[rigid-ion Morse (force field)] ordered Ge0.5Si0.5O2 [P21/c]: unit cell volume = 106.5 Å³, number of atoms in the cell = 12
[r²SCAN+U+rVV10] Tl4VCl6 [P4/mnc]: unit cell volume (Z = 2) = 606.1 Å³
[MACE-MPA-0 (machine-learned potential)] Mn3Co3Ga2N2 [Pmmm]: cell volume = 108.9 Å³, number of atoms in the cell = 10
[rSCAN] BAlN2 [Cm]: unit cell volume (16 atoms) = 129.0 Å³
[PET-OMAD-S (machine-learned potential)] Ge2Sn [I-4m2]: volume of the unit cell = 318.8 Å³, number of atoms in the cell = 12
[r2SCAN meta-GGA] Rb2Ge4O7 [P-3m1]: volume of the conventional unit cell = 223.6 Å³, number of formula units Z = 1, volume per atom = 17.20 Å³
[DFT (PBEsol)] LiYS2 [R-3m]: volume of the conventional unit cell (hexagonal axes) = 235.3 Å³, number of formula units Z = 3
[SevenNet-l3i5 (machine-learned potential)] GaAl3O6 [Pm]: volume of the unit cell = 141.9 Å³, number of atoms in the cell = 10
[r²SCAN+rVV10] WBi [P63/m]: unit cell volume = 315.7 Å³, number of atoms in the cell = 12
[HSE06 hybrid DFT] CaCu2Se2 [P-3m1]: volume of the conventional unit cell (5 atoms) = 99.65 Å³, volume per atom = 19.93 Å³
[r²SCAN+U+rVV10] Cu3NiBr8 [C2/m]: volume of the unit cell = 583.2 Å³, number of atoms in the cell = 24
[r²SCAN+D3(BJ)-ATM+SOC] Ta2Au [Fmmm]: volume of the unit cell = 208.5 Å³, number of atoms in the cell = 12
[PET-OMat-S+D3(BJ) (machine-learned potential)] 2H-WSe2 [P63/mmc]: conventional cell volume (6 atoms) = 119.9 Å³, volume per atom = 19.99 Å³
[r2SCAN meta-GGA] BaLaY2Pt4 [Pmmn]: unit cell volume = 396.0 Å³, number of formula units Z = 2, volume per atom = 24.75 Å³
[DFT (PBE)] BiAlO2Te [I4mm]: cell volume = 193.7 Å³, number of formula units Z = 2
[r2SCAN meta-GGA] Mg4Pt2Cd [R-3m]: unit-cell volume (hexagonal axes, Z = 3) = 386.4 Å³, volume per atom = 18.40 Å³
[r2SCAN meta-GGA] V6Si5 [Ibam]: unit cell volume = 568.9 Å³, number of atoms in the cell = 44
[revPBE+D3] CsDyCdSe3 [Cmcm]: unit cell volume (Z = 4) = 735.8 Å³
[DFT (PBE)] ZnHfF6 [Fm-3m]: unit cell volume = 536.3 Å³, number of formula units Z = 4
[SevenNet-l3i5 (machine-learned potential)] V4CN3 [Pm-3m]: cell volume V = 70.30 Å³, number of formula units Z = 1
[SevenNet-l3i5 (machine-learned potential)] CrCoGe [P63/mmc]: unit-cell volume = 74.35 Å³, number of formula units Z = 2
[r²SCAN+rVV10] CsPb2Cl4F [I4/mcm]: unit cell volume (Z = 4) = 893.8 Å³
[DFT (PBE)] PbFCl-type CaHBr: cell volume V (6 atoms) = 133.4 Å³, volume per atom = 22.24 Å³
[PET-OMat-S (machine-learned potential)] GaN [P63/mmc]: volume of the conventional unit cell (Z = 2) = 40.06 Å³
[r²SCAN+U] Cu3FeF6 [P-31m]: conventional cell volume (10 atoms) = 129.4 Å³, volume per atom = 12.94 Å³
[PET-MAD-S 1.6 (machine-learned potential)] WTiSiGe [Pmm2]: volume of the conventional unit cell (Z = 2) = 121.0 Å³, volume per atom = 15.13 Å³
[r2SCAN meta-GGA] CrB-type ThCo: volume of the conventional unit cell (8 atoms) = 163.3 Å³, volume per atom = 20.41 Å³
[DFT (PBEsol)] BaPb3SbSe2Br [Immm]: unit cell volume (Z = 2) = 519.7 Å³
[PET-OMat-S (machine-learned potential)] MgRuAl [Pmmm]: volume of the unit cell (3 atoms) = 55.59 Å³
[DFT (PBEsol)] BaMnWO6 [P312]: cell volume = 127.6 Å³, number of atoms in the cell = 9, volume per atom = 14.18 Å³
[r2SCAN meta-GGA] SiO2 [I41/amd]: unit cell volume = 102.4 Å³, number of formula units Z = 4, volume per atom = 8.531 Å³
[DFT (PBE)] Cs2BaHfS4 [P-3m1]: conventional cell volume (8 atoms) = 248.9 Å³